Computed values

| Compound | Symmetry | System | Functional | Result |
|---|---|---|---|---|
| BAl3P3Sb | Amm2 | - | PET-OMat-S (machine-learned potential) | incompressibility 82 GPa |
| Ni8Ir(301) slab | I4/mmm | Ni8Ir-terminated, with Ni8Ir beneath | r2SCAN | workfunction 5.00 eV |
| Sr2P7I | P213 | - | HSE06 | calculated E_gap 2.78 eV |
| HgGa2Po4 | I-4 | - | r2SCAN+rVV10 | per-atom electron population of the occupied Po(6p) states 4.3; occupied Po 6p band centre relative to the VBM -2.44 eV |
| Ca2NpTcN5 | Cmc2_1 | - | r2SCAN | enthalpy of formation -1.02 eV atom⁻¹ |
| CaGa2N2 | R-3m | - | r2SCAN | rigidity modulus 100 GPa; modulus of elasticity 240 GPa |
| YTaNb2O6 | C222_1 | temperature: 300, mass of: Ta, mass: 92.9 | Boltzmann equation in r2SCAN, with Ta's mass set to 92.9 | coherence fraction κC/(κP + κC) at room temperature from r2SCAN BTE calculations with one element's mass modified 0.99 %; r2SCAN BTE 4ph share of heat-carrying phonon scattering at room temperature with mass substitution on one element 3.4 %; mean free path Λ50 at which the normalized cumulative κ_lat reaches 0.5 (r²SCAN BTE, one element's mass modified, T = 300 K) 42.6 nm; BTE-calculated LTC along the a axis at room temperature using r2SCAN with one element assigned a different mass 37.55 W/m·K; phonon thermal conductivity along the b axis at room temperature from r²SCAN Boltzmann transport calculations with the mass of one atomic species modified 34.89 W/m·K; phonon thermal conductivity in the c direction at room temperature from the BTE with r2SCAN force constants and one element assigned a different mass 10.69 W/m·K |
| C6H3N2SBr | P-1 | - | r2SCAN+rVV10 | principal EFG component Vzz at the S site 19.7 ×10²¹ V/m²; S quadrupolar asymmetry parameter ηQ 0.01; absolute value of eQV_zz/h at the sulfur nucleus 33.0 MHz; max. NQR freq. (S) 16.5 MHz; principal EFG component Vzz at the Br site 75.1 ×10²¹ V/m²; Br quadrupolar asymmetry parameter ηQ 0.10 |
| NaLiThBr6 | P-31c | - | r2SCAN+rVV10 | shortest Li–Br bond length 2.74 Å; shortest Th–Br bond length 2.84 Å; shortest Na–Br bond length 2.95 Å |
| SrAg2ZnGa | Imm2 | - | r2SCAN | per-atom electron population of the occupied Ga(4p) states 3.0; centre of gravity of the occupied Ga 4p states with respect to the Fermi energy -2.25 eV |
| Si2BP | Cc | - | r2SCAN+rVV10 | ρ 2.66 g/cm³; energy relative to competing phases 118 meV per atom; cohesive energy (E_coh) 5.00 eV atom⁻¹ |
| Pb3TiO6 | Cmc2_1 | - | r2SCAN+rVV10 | V/N 15.2 Å3/atom |